{"formula": "PdSnS", "sg": "No. 198", "xc": "PBEsol, harmonic", "ω_upper/ω_lower for the first phonon band gap (PBEsol, 1 if none)": 1.22, "phonon zero-point energy (ZPE) with the PBEsol functional [meV atom⁻¹]": 34.0, "vibrational entropy at 298 K (PBEsol) [J/(mol K)]": 95.4}
{"formula": "Ca₂GaAlSi₂", "sg": "No. 44", "xc": "PBEsol, harmonic", "ω_upper/ω_lower for the first phonon band gap (PBEsol, 1 if none)": 1.1, "phonon zero-point energy (ZPE) with the PBEsol functional [meV atom⁻¹]": 37.6, "vibrational entropy at 298 K (PBEsol) [J/(mol K)]": 183.6}
{"formula": "Li3InCl6", "sg": "Fmmm", "xc": "PBEsol, harmonic", "ω_upper/ω_lower for the first phonon band gap (PBEsol, 1 if none)": 1, "phonon zero-point energy (ZPE) with the PBEsol functional [meV atom⁻¹]": 33.5, "vibrational entropy at 298 K (PBEsol) [J/(mol K)]": 326, "PBEsol harmonic phonon heat capacity C_V at 298 K [J/(mol K)]": 232}
{"formula": "quadruple perovskite CaCu₃Fe₄O₁₂", "sg": "No. 204", "case": "element: Cu", "xc": "PBEsol, harmonic", "ω_upper/ω_lower for the first phonon band gap (PBEsol, 1 if none)": 1.06, "phonon zero-point energy (ZPE) with the PBEsol functional [meV atom⁻¹]": 70.0, "vibrational entropy at 298 K (PBEsol) [J/(mol K)]": 324, "average Cu vibrational frequency (PBEsol) [cm⁻¹]": 245, "copper mean force constant ⟨F⟩ calculated with PBEsol [N/m]": 287, "single-axis r.m.s. vibration amplitude of copper at 0 K calculated with the PBEsol functional [Å]": 0.0365}
{"formula": "LaOs4Sb12", "sg": "Im-3", "case": "element: La", "xc": "PBEsol, harmonic", "ω_upper/ω_lower for the first phonon band gap (PBEsol, 1 if none)": 1, "phonon zero-point energy (ZPE) with the PBEsol functional [meV atom⁻¹]": 25.2, "vibrational entropy at 298 K (PBEsol) [J/(mol K)]": 651, "PBEsol harmonic phonon heat capacity C_V at 298 K [J/(mol K)]": 408, "average La vibrational frequency (PBEsol) [cm⁻¹]": 56, "single-axis r.m.s. vibration amplitude of lanthanum at 298 K calculated with the PBEsol functional [Å]": 0.155}
{"formula": "CsCl-type HfOs", "xc": "PBEsol, harmonic", "ω_upper/ω_lower for the first phonon band gap (PBEsol, 1 if none)": 1, "phonon zero-point energy (ZPE) with the PBEsol functional [meV atom⁻¹]": 27.0, "vibrational entropy at 298 K (PBEsol) [J/(mol K)]": 70.4}
{"formula": "LuY₂O₄I", "sg": "No. 36", "xc": "PBEsol, harmonic", "ω_upper/ω_lower for the first phonon band gap (PBEsol, 1 if none)": 1.06, "phonon zero-point energy (ZPE) with the PBEsol functional [meV atom⁻¹]": 51.7, "vibrational entropy at 298 K (PBEsol) [J/(mol K)]": 204.8}
{"formula": "MoBeGe", "sg": "No. 63", "case": "element: Ge", "xc": "PBEsol, harmonic", "ω_upper/ω_lower for the first phonon band gap (PBEsol, 1 if none)": 1.62, "phonon zero-point energy (ZPE) with the PBEsol functional [meV atom⁻¹]": 60.5, "vibrational entropy at 298 K (PBEsol) [J/(mol K)]": 63.6, "PBEsol harmonic phonon heat capacity C_V at 298 K [J/(mol K)]": 59.7, "average Ge vibrational frequency (PBEsol) [cm⁻¹]": 192, "single-axis r.m.s. vibration amplitude of germanium at 298 K calculated with the PBEsol functional [Å]": 0.062}
{"formula": "Os₂VAl", "sg": "No. 225", "xc": "PBEsol, harmonic", "ω_upper/ω_lower for the first phonon band gap (PBEsol, 1 if none)": 1.05, "phonon zero-point energy (ZPE) with the PBEsol functional [meV atom⁻¹]": 40.8, "vibrational entropy at 298 K (PBEsol) [J/(mol K)]": 109.2, "PBEsol harmonic phonon heat capacity C_V at 298 K [J/(mol K)]": 89.6}
{"formula": "SrPtSb-type BaPtAs", "xc": "PBEsol, harmonic", "ω_upper/ω_lower for the first phonon band gap (PBEsol, 1 if none)": 1.61, "phonon zero-point energy (ZPE) with the PBEsol functional [meV atom⁻¹]": 18.9, "vibrational entropy at 298 K (PBEsol) [J/(mol K)]": 139.5, "PBEsol harmonic phonon heat capacity C_V at 298 K [J/(mol K)]": 72.9}
{"formula": "ScAuSi", "sg": "P-6m2", "case": "element: Au", "xc": "PBEsol, harmonic", "ω_upper/ω_lower for the first phonon band gap (PBEsol, 1 if none)": 1.2, "phonon zero-point energy (ZPE) with the PBEsol functional [meV atom⁻¹]": 36.4, "vibrational entropy at 298 K (PBEsol) [J/(mol K)]": 93.9, "average Au vibrational frequency (PBEsol) [cm⁻¹]": 99, "gold mean force constant ⟨F⟩ calculated with PBEsol [N/m]": 141, "single-axis r.m.s. vibration amplitude of gold at 0 K calculated with the PBEsol functional [Å]": 0.0314}
{"formula": "LaLuO₃", "sg": "No. 161", "xc": "PBEsol, harmonic", "ω_upper/ω_lower for the first phonon band gap (PBEsol, 1 if none)": 1.03, "phonon zero-point energy (ZPE) with the PBEsol functional [meV atom⁻¹]": 51.0, "vibrational entropy at 298 K (PBEsol) [J/(mol K)]": 125.5}
{"formula": "RbHClF", "sg": "No. 31", "xc": "PBEsol, harmonic", "ω_upper/ω_lower for the first phonon band gap (PBEsol, 1 if none)": 2.21, "phonon zero-point energy (ZPE) with the PBEsol functional [meV atom⁻¹]": 82.7, "vibrational entropy at 298 K (PBEsol) [J/(mol K)]": 145.2}
{"formula": "ThPO₃F₃", "sg": "No. 9", "xc": "PBEsol, harmonic", "ω_upper/ω_lower for the first phonon band gap (PBEsol, 1 if none)": 1.03, "phonon zero-point energy (ZPE) with the PBEsol functional [meV atom⁻¹]": 70.2, "vibrational entropy at 298 K (PBEsol) [J/(mol K)]": 195.2}
{"formula": "AcRhH3", "sg": "Pm-3m", "xc": "PBEsol, harmonic", "ω_upper/ω_lower for the first phonon band gap (PBEsol, 1 if none)": 2.53, "phonon zero-point energy (ZPE) with the PBEsol functional [meV atom⁻¹]": 93.4, "vibrational entropy at 298 K (PBEsol) [J/(mol K)]": 105.5}
{"formula": "Pt₂HgTe", "sg": "No. 187", "case": "element: Te", "xc": "PBEsol, harmonic", "ω_upper/ω_lower for the first phonon band gap (PBEsol, 1 if none)": 1, "phonon zero-point energy (ZPE) with the PBEsol functional [meV atom⁻¹]": 18.7, "vibrational entropy at 298 K (PBEsol) [J/(mol K)]": 182.4, "PBEsol harmonic phonon heat capacity C_V at 298 K [J/(mol K)]": 97.6, "average Te vibrational frequency (PBEsol) [cm⁻¹]": 114, "single-axis r.m.s. vibration amplitude of tellurium at 298 K calculated with the PBEsol functional [Å]": 0.085}
{"formula": "Na₂AgBr₃", "sg": "No. 164", "xc": "PBEsol, harmonic", "ω_upper/ω_lower for the first phonon band gap (PBEsol, 1 if none)": 1, "phonon zero-point energy (ZPE) with the PBEsol functional [meV atom⁻¹]": 18.4, "vibrational entropy at 298 K (PBEsol) [J/(mol K)]": 279.0}
{"formula": "LiBaSF", "sg": "P4/nmm", "xc": "PBEsol, harmonic", "ω_upper/ω_lower for the first phonon band gap (PBEsol, 1 if none)": 1, "phonon zero-point energy (ZPE) with the PBEsol functional [meV atom⁻¹]": 40.4, "vibrational entropy at 298 K (PBEsol) [J/(mol K)]": 114.8, "PBEsol harmonic phonon heat capacity C_V at 298 K [J/(mol K)]": 89.6}
{"formula": "Pb₂AlTaO₆", "sg": "No. 225", "xc": "PBEsol, harmonic", "ω_upper/ω_lower for the first phonon band gap (PBEsol, 1 if none)": 1.03, "phonon zero-point energy (ZPE) with the PBEsol functional [meV atom⁻¹]": 56.8, "vibrational entropy at 298 K (PBEsol) [J/(mol K)]": 267}
{"formula": "Bi2O3", "sg": "Iba2", "case": "element: O", "expt.": "Bi2O3 (monoclinic, P21/c): standard entropy 151.5 J/(mol K) (298 K), heat capacity 113.5 J/(mol K) (298 K)", "xc": "PBEsol, harmonic", "ω_upper/ω_lower for the first phonon band gap (PBEsol, 1 if none)": 1, "phonon zero-point energy (ZPE) with the PBEsol functional [meV atom⁻¹]": 48.3, "vibrational entropy at 298 K (PBEsol) [J/(mol K)]": 147.5, "PBEsol harmonic phonon heat capacity C_V at 298 K [J/(mol K)]": 105.5, "average O vibrational frequency (PBEsol) [cm⁻¹]": 363}
{"formula": "KNaMg₂F₆", "sg": "No. 146", "xc": "PBEsol, harmonic", "ω_upper/ω_lower for the first phonon band gap (PBEsol, 1 if none)": 1, "phonon zero-point energy (ZPE) with the PBEsol functional [meV atom⁻¹]": 47.4, "vibrational entropy at 298 K (PBEsol) [J/(mol K)]": 258, "PBEsol harmonic phonon heat capacity C_V at 298 K [J/(mol K)]": 215}
{"formula": "Ca3Mg4Si4", "sg": "Immm", "xc": "PBEsol, harmonic", "ω_upper/ω_lower for the first phonon band gap (PBEsol, 1 if none)": 1, "phonon zero-point energy (ZPE) with the PBEsol functional [meV atom⁻¹]": 38.8, "vibrational entropy at 298 K (PBEsol) [J/(mol K)]": 306}
{"formula": "MgPd2Sn", "sg": "Fm-3m", "xc": "PBEsol, harmonic", "ω_upper/ω_lower for the first phonon band gap (PBEsol, 1 if none)": 1.09, "phonon zero-point energy (ZPE) with the PBEsol functional [meV atom⁻¹]": 25.7, "vibrational entropy at 298 K (PBEsol) [J/(mol K)]": 156.8, "PBEsol harmonic phonon heat capacity C_V at 298 K [J/(mol K)]": 95.2}
{"formula": "KPd₂O₃", "sg": "No. 166", "case": "element: K", "xc": "PBEsol, harmonic", "ω_upper/ω_lower for the first phonon band gap (PBEsol, 1 if none)": 1.13, "phonon zero-point energy (ZPE) with the PBEsol functional [meV atom⁻¹]": 59.6, "vibrational entropy at 298 K (PBEsol) [J/(mol K)]": 133.2, "average K vibrational frequency (PBEsol) [cm⁻¹]": 132, "potassium mean force constant ⟨F⟩ calculated with PBEsol [N/m]": 44}